[r2SCAN] Sr3Cu4 (space group Cmcm): states at the Fermi level = 0.54 per eV per atom